First-principles data

Cd₅S₂Te₃ (R3m) was studied in PET-OMat-S (machine-learned potential), where its softest optical mode frequency at q = 0 (negative if unstable) equals 19.93 1/cm.
NbFe₂Pt₈ (C2/m) was studied in DFT (r2SCAN), where its net spin moment equals 0.74 μ_B/atom.
Co substituting for vanadium (Co_{V}) (next to 6 N) in Zr₄V₂C₃N₃ (P3m1) (site fraction 1/6) was studied in DFT (PBEsol), where its substitutional energy equals 2.51 eV.
Yb2Ni3B6 (Cmmm) was studied in DFT (r2SCAN), where its unscreened free-electron (Drude) plasma energy equals 2.07 eV, its minimum unscreened plasma energy over polarizations equals 1.60 eV, its lowest volume plasmon energy E_p equals 19.15 eV, its plasmonic quality factor −ε_1/ε_2 at 633 nm equals 0.30, its percentage of solar radiation absorbed by an opaque slab equals 40 % and its VLT (10 nm film) equals 26 %.
Ca2MgPd3Sn4 (P-4m2) was studied in DFT (r2SCAN), where its shear modulus of elasticity equals 17.9 GPa, its tensile modulus equals 49.7 GPa, its ν equals 0.39, its density equals 6.51 g/cm3, its bulk modulus B equals 70.5 GPa and its Ranganathan–Ostoja-Starzewski anisotropy index equals 0.47.
Within r2SCAN+rVV10, a SrHfO₃(010) (Pnma)/WC(10-10) (P-6m2) stack (remark: this method missed its lab check) is found to have a bulk static ε_zz of the film material (z along the film normal) of 29.0 and a surface-normal component of the film material's bulk electronic dielectric tensor of 4.09.
Within r2SCAN+rVV10, C₄H₉N₄Sb (P-1) is found to have a stiffness coefficient c24 of -0.1 GPa, a stiffness coefficient c25 of 0.5 GPa, a stiffness coefficient c26 of 1.8 GPa, a stiffness coefficient c34 of 0.2 GPa, a stiffness coefficient c35 of 2.0 GPa and a stiffness coefficient c36 of -1.7 GPa.
Within DFT (r2SCAN), a (110)-oriented Sr₂NiScPO₃ surface (P4/nmm) (a half-occupied layer of NiO₂ termination above Sr₂ScPO) is found to have a surface formation energy of 1.34 J/m².
AuScAs2O7 (C2) was studied in DFT (r2SCAN), where its calculated bandgap equals 2.12 eV.
Within DFT (PBEsol), SrCaO₂ (R-3m) (remark: without LO-TO splitting) is found to have a top zone-centre optical mode of 447 1/cm.
YCoPd₂Ga₄ (R-3m) was studied in r2SCAN + spin-orbit coupling, where its local orbital moment on Co for spin quantisation along the a axis equals 0.063 Bohr magnetons.
Within r2SCAN+U+rVV10, LiCr₅Si₈O₂₄ (C2) (remark: the magnetic order is undecided) is found to have a net spin moment of 0.39 μ_B/atom.
InGa₃As₄ (Pmm2) (-0.5% (010) biaxial strain) was studied in DFT (LDA) (remark: doubtful: the gap is so narrow that the bands may be crossed or inverted), where its calculated bandgap equals 0.13 eV. When In0.25Ga0.75As (alloy, F-43m) is measured, the band gap is 1.18 eV (film, strained on GaAs, optical measurement).
CaPdSn₂ (Cmcm) was studied in DFT (r2SCAN), where its E_f equals -0.69 eV/atom.
Within DFT (r2SCAN), CaAg₃Ga₂ (Cmmm) is found to have an a-axis lattice constant of 5.335 Å, a unit-cell parameter b of 9.746 Å, a cell length c of 4.501 Å, a density of 7.140 g/cm3, a mean distance to the closest neighbouring atom of 2.778 Å and a mean separation ⟨d⟩ between silver and its 8 closest neighbors of 2.815 Å.
Bi₂AsS₂ (C2/m) (evaluated at temperature T = 300 K) was studied in r2SCAN+rVV10, where its phonon frequency below which 50% of the heat is carried equals 33 1/cm and its phonon frequency below which 90% of the heat is carried equals 75 1/cm.
Within DFT (r2SCAN), VPd₂Au₂ (I4/mmm) is found to have a magnitude of m_s(V) with SOC of 1.68 Bohr magnetons.
Within r2SCAN+U, Na2CoCl4 (Pnma) is found to have a r.m.s. amplitude of vibration of sodium parallel to the a axis at 298 K of 0.182 Å, an rms displacement of Na along the b axis at 298 K of 0.175 Å, a u_rms,∥c(Na, 298 K) of 0.169 Å, a r.m.s. amplitude of vibration of cobalt parallel to the a axis at 298 K of 0.158 Å, an rms displacement of Co along the b axis at 298 K of 0.158 Å and a u_rms,∥c(Co, 298 K) of 0.129 Å.
Within r2SCAN+rVV10 with HSE06 band edges, a Cd vacancy (VCd) in RbCdCl₃ (Pnma) is found to have a (+2/+1) charge transition level above the VBM of 0.57 eV, a (+2/+1) charge transition level below the CBM of 4.55 eV, a (+1/0) charge transition level above the VBM of 0.66 eV, a (+1/0) charge transition level below the CBM of 4.46 eV, a (-1/-2) charge transition level above the VBM of 2.79 eV and a (-1/-2) charge transition level below the CBM of 2.33 eV.
Within DFT (r2SCAN), Ag3Fe(CN)6 (P-31m) is found to have a Bader partial charge averaged over Ag sites of 0.65 e, a Bader partial charge averaged over Fe sites of 1.23 e, a Bader partial charge averaged over C sites of 0.90 e and a Bader partial charge averaged over N sites of -1.43 e.
SrLaAsS (R3m) was studied in r2SCAN+rVV10, where its cell volume per atom equals 28.7 A^3/atom.
NaLiIn₂Te₄ (I-4) (strained +4.5% in shear between [001] and [100]) was studied in DFT (PBEsol) (remark: without LO-TO splitting), where its top zone-centre optical mode equals 275 1/cm.
Within r2SCAN+rVV10, Rb₂Nd₂US₆ (C2/m) (remark: 4f levels left out) is found to have a distance to the convex hull of 26 meV per atom, a density of 4.32 g/cm3 and a total magnetic moment without the 4f contribution of 0.00 μB per formula unit.
Within DFT (r2SCAN), Pt12Ga3Sb (P4/mmm) is found to have a maximum ρλ over the transport axes of 62.8 ×10⁻¹⁶ Ω m².
Within DFT (r2SCAN), Zn₂(HPO₃)₂·5H₂O (P-1) is found to have a calculated smallest direct band-gap energy E_g,dir of 5.77 eV.
Within r2SCAN+rVV10, BaSrMnSe₃ (Pnma) is found to have a bulk modulus divided by modulus of rigidity of 1.83, a P-wave velocity V_P of 3.90 km s⁻¹, a transverse elastic wave velocity v_t of 2.19 km s⁻¹, a Debye sound velocity v_D of 2.44 km s⁻¹, a θ_D of 238 K and a minimum lattice contribution to the thermal conductivity of 0.49 W/(m·K).
Cu₂Al₂TeS₃ (C2) (evaluated at temperature T = 300 K) was studied in DFT (r2SCAN), where its median mean free path of heat-carrying phonons equals 170 nm, its median group velocity of heat-carrying phonons equals 2.8 km s⁻¹ and its κ-weighted median phonon relaxation time equals 58 ps.
Au₅In (P-62m) was studied in r2SCAN+D4, where its electronic density of states near the Fermi level (within about 0.2 eV) equals 0.286 states/eV per atom.
Within DFT (r2SCAN), AgAl3AsPS2 (Pmc21) is found to have a net spin moment of 0.00 μ_B/atom.
Hole-type charge carriers in Ba₃CaBi₂O₉ (P-3m1) was studied in r2SCAN + spin-orbit coupling (remark: The undoped crystal's own electrons and holes change the coefficient by 10 μV/K or more up to 10¹⁹ per cm³ at 600 K and up to 10²⁰ at 900 K, and the second set's often at heavier doping and lower temperature too. Those values, of which some even have their sign reversed, hang on the gap, and on giving electrons and holes the same relaxation time. r2SCAN usually makes a gap too narrow. HSE06 gives these bands a gap of 1.38 eV), where its Seebeck coefficient at 300 K and a carrier concentration of 1e+18 cm⁻³ equals 743 uV/K, its Seebeck coefficient at 300 K and a carrier concentration of 1e+19 cm⁻³ equals 545 uV/K, its Seebeck coefficient at 300 K and a carrier concentration of 1e+20 cm⁻³ equals 348 uV/K and its Seebeck coefficient at 300 K and a carrier concentration of 1e+21 cm⁻³ equals 159 uV/K.
PbO (P6₃mc) was studied in vdW-DF2, where its softest optical mode frequency at q = 0 (negative if unstable) equals 13.71 1/cm.
Sm on W's site in WMoO6 (Amm2) was studied in DD-RSH-CAM (remark: 4f levels left out), where its (+1/0) charge transition level above the VBM equals 0.14 eV and its (+1/0) charge transition level below the CBM equals 3.50 eV.